| Formula | Space group | Case | Functional | Result |
|---|---|---|---|---|
| RuGaCa2O6 | P2_1/c, no. 14 | (1 0 -1) face, terminated by a half layer of O over a half layer of O and O, from the bulk band edges | HSE | surface ionization energy 7.13 eV |
| TlBa5I5 | C2/m | - | HSE | computed band gap 0.00 eV |